Computed values

Q: What does r²SCAN+SOC give for Zr4V3Mn5 (space group Amm2, No. 38)?
A: The magnetic polarization J (spin only) is 0.29 T.

Task: estimate the r2SCAN meta-GGA result for Ca2RhZn2 (space group Immm, No. 71) (remark: metallic, and in good metals electrons carry most of the heat).
Answer: B/G 2.93, speed of longitudinal sound waves 4.05 km/s, shear-wave speed cs 1.96 km/s, mean sound speed 2.20 km/s, ΘD 236 K and minimum lattice contribution to the thermal conductivity 0.57 W/(m K)